Compound & Symmetry & Method & Result \\
\hline
orthorhombic Sc$_{11}$Pd$_4$Ga$_9$ & Cmmm & r2SCAN meta-GGA & conventional cell volume 882.7 Å³; number of formula units Z 2 \\
SnGeSi10 & P1 & DFT (PBEsol) & cell volume (12 atoms) 255.3 Å³ \\
β-Ti & - & r2SCAN+D3(BJ)-ATM & unit cell volume 33.86 Å³; number of atoms in the cell 2 \\
YGa3O6 & R3 & r2SCAN+D3(BJ) & unit-cell volume (hexagonal axes, 30 atoms) 316.1 Å³; volume per atom 10.54 Å³ \\
trigonal V$_2$Nb & P$\bar{3}$m1 & PET-OMat-S (machine-learned potential) & unit cell volume 93.86 Å³; number of atoms in the cell 6 \\
CoPt3Si8 & Pm-3m & r2SCAN meta-GGA & unit cell volume 180.1 Å³; number of formula units Z 1; volume per atom 15.01 Å³ \\
tetragonal CaBaZr$_2$O$_6$ & P4/mmm & DFT (PBEsol) & cell volume 142.3 Å³; number of formula units Z 1 \\
Ag2MgGeS4 & I-42m & r2SCAN meta-GGA & cell volume (Z = 2) 358.2 Å³ \\
orthorhombic Ba$_2$YNi$_4$O$_8$ & Cmmm & MACE-MPA-0 (machine-learned potential) & unit cell volume 418.2 Å³; number of atoms in the cell 30 \\
AgCuAl2Te4 & I-4 & r2SCAN meta-GGA & cell volume V (Z = 2) 463.7 Å³; volume per atom 28.98 Å³ \\
rhombohedral HfZrCN & R3m & DFT (PBEsol) & cell volume (hexagonal axes) 144.6 Å³; number of atoms in the cell 12 \\
cubic MgLaCu$_2$ & Fm$\bar{3}$m & r2SCAN meta-GGA & conventional cell volume 324.5 Å³; number of formula units Z 4 \\
triclinic BaAg$_2$CuV$_2$O$_8$ & P$\bar{1}$ & r2SCAN meta-GGA & unit-cell volume 382.5 Å³; number of formula units Z 2 \\
hexagonal ZrNi$_2$Zn$_3$ & P6/mmm & N12 & volume of the conventional unit cell 83.68 Å³; number of formula units Z 1; volume per atom 13.95 Å³ \\
rhombohedral Ag$_2$I$_3$ & R$\bar{3}$c & DFT (PBE) & conventional cell volume (hexagonal axes, Z = 6) 1018 Å³ \\
cubic NaCu$_3$Ga$_2$Nb$_2$O$_{12}$ & Pn$\bar{3}$ & r2SCAN meta-GGA & cell volume V (Z = 2) 410.0 Å³ \\